[SevenNet-l3i5 (machine-learned potential)] HfTiRuNi (space group P4mm): volume of the conventional unit cell = 62.85 Å³, number of formula units Z = 1
[r2SCAN] monoclinic Sc6BiS3 (space group No. 11): unit-cell volume (20 atoms) = 416.4 Å³
[MACE-MPA-0 (machine-learned potential)] Cu3Au-type Mn3Sb: unit cell volume (4 atoms) = 56.31 Å³, volume per atom = 14.08 Å³
[PBE] hexagonal Au2Ac (space group No. 191): volume of the unit cell = 80.19 Å³, number of formula units Z = 1
[rev-vdW-DF2] orthorhombic InAgNi4 (space group No. 65): cell volume = 158.1 Å³, number of formula units Z = 2
[PBEsol] cubic Li7Rh (space group No. 225): unit cell volume (32 atoms) = 485.1 Å³
[vdW-DF3-opt2] tetragonal InPd2Pt (space group No. 123): unit cell volume = 64.29 Å³, number of formula units Z = 1
[r2SCAN] orthorhombic TaGaBa4O8 (space group No. 65): volume of the unit cell (Z = 2) = 439.0 Å³